DFT results

formula & space group & system & experimental value & method & remark & result \\
\hline
BaYAgTe$_3$ & No. 63 & Zr incorporated on the Y sublattice & - & r2SCAN+rVV10 with HSE06 band edges & further charges may be stable & ε(+1/0) − E$_v$ 0.84 eV; E$_c$ − ε(+1/0) 0.52 eV \\
MoP (10$\bar{1}$0) (P$\bar{6}$m2) contact to Cu$_2$CdSiS$_4$ (010) (Pmn2$_1$), lattice match 3 & - & - & - & r2SCAN+rVV10 with HSE06 band edges & this method failed a lab check: a barrier's change between two metals on one substrate & n-type barrier height 1.44 eV; p-type barrier height 0.914 eV \\
HgPdF$_4$ & No. 14 & - & - & r2SCAN & - & AFM ordering temperature (T$_N$) 116 K; magnetic ordering temperature in the mean-field approximation 218 K; Curie–Weiss temperature -229 K; magnon band width 56 meV; maximum spin-wave velocity 24 km/s; velocity of the slowest spin waves 5.5 km/s \\
Mg$_3$Rh$_2$Ag & No. 65 & - & - & r2SCAN & - & principal component of the electric field gradient at the rhodium site -1.30 ×10²¹ V/m²; asymmetry parameter of the electric field gradient at Rh 0.74; principal component of the electric field gradient at the silver site 10.8 ×10²¹ V/m²; asymmetry parameter of the electric field gradient at Ag 0.06 \\
ScFe$_3$B$_2$ & No. 191 & - & - & WC & - & average volume per atom 10.3 Å^3/atom \\
Ti$_6$PdAu & No. 200 & - & - & r2SCAN & - & principal component of the electric field gradient at the titanium site 3.82 ×10²¹ V/m²; asymmetry parameter of the electric field gradient at Ti 0.05; magnitude of the Ti quadrupole coupling constant 22.8 MHz; maximum titanium nuclear quadrupole resonance (NQR) frequency 4.89 MHz; principal component of the electric field gradient at the palladium site -0.14 ×10²¹ V/m²; asymmetry parameter of the electric field gradient at Pd 0.00 \\
Fe$_2$NiSi & No. 216 & - & - & r2SCAN & - & shear modulus G 94 GPa; Young's modulus (Y) 246 GPa \\
Hg$_3$OCl$_2$ & No. 2 & - & - & r2SCAN+rVV10 & - & ΔE$_f$ -0.58 eV per atom \\
plattnerite (PbO$_2$) & - & - & a = 4.96 Å (tP6) & r2SCAN & - & lattice parameter a 4.993 Å; unit-cell edge length c 3.407 Å \\
AgCu$_5$F$_{12}$ & No. 2 & - & - & r2SCAN and HSE06 & - & maximum polar LO phonon wavenumber 613 cm^-1 \\
ZnSc$_2$GeN$_4$ & No. 82 & - & - & HSE06 & - & lowest zone-centre optic mode frequency (negative when imaginary) 181.4 cm^-1 \\
C$_{10}$H$_{18}$O$_5$ & No. 5 & - & - & r2SCAN+rVV10 shifted to the HSE06 gap & - & n(589 nm) nearly ⊥ bc 1.56; refractive index at 589 nm at 3° to the c axis 1.58; n$_b$(589 nm) 1.60 \\
YIrIn4 & Cmcm & - & - & r2SCAN & - & occupation n_4d per Y atom 2.0; mean energy of the filled yttrium 4d states measured from the Fermi level -2.34 eV; occupation n_5d per Ir atom 8.2; mean energy of the filled iridium 5d states measured from the Fermi level -2.56 eV; occupation n_5s per In atom 1.1; mean energy of the filled indium 5s states measured from the Fermi level -5.83 eV \\
barium scandium aluminum selenide Ba₂ScAlSe₅ & Cmc2₁, #36 & at 300 K & - & r2SCAN+rVV10 & - & median speed of the phonons responsible for heat conduction along the easiest heat-flow direction 1.4 km/s; median lifetime of heat-carrying phonons along the direction of highest thermal conductivity 8.9 ps \\
Y$_2$ScRh$_3$Ni$_6$ & No. 12 & - & - & GAM & - & total magnetic moment per atom 0.27 Bohr magnetons per atom \\
Pt$_3$GaO$_8$ & No. 166 & - & - & r2SCAN+rVV10 & - & bulk modulus B 87 GPa \\